Computed values

With r2SCAN with HSE06 band edges, we obtain for a native N interstitial (N_i) in orthorhombic beryllium silicon nitride (space group No. 33) a transition level above valence band (-1/-3) of 5.54 eV and a transition level below conduction band (-1/-3) of 0.96 eV.
With r²SCAN, we obtain for tetragonal BaCu4SnP2 (space group No. 123) an interband ε2 (3 eV) of 7.8 and an interband ε2 (5 eV) of 6.9.